DFT results

Co2 Mg5 O8 [Immm] was studied in r2SCAN+U, where its conventional cell volume (Z = 2) equals 291.9 Å³.
Within PET-OMat-S (machine-learned potential), Cu2 Ga3 Sr1 [P6/mmm] is found to have a unit cell volume of 108.9 Å³ and a number of atoms in the cell of 6.
Within r2SCAN meta-GGA, Au2 Mg1 Mn1 [Fm-3m] is found to have a unit cell volume (Z = 4) of 270.7 Å³.
Within r2SCAN meta-GGA, Cd3 Se4 Zn1 [P21] is found to have a cell volume (16 atoms) of 435.6 Å³ and a volume per atom of 27.22 Å³.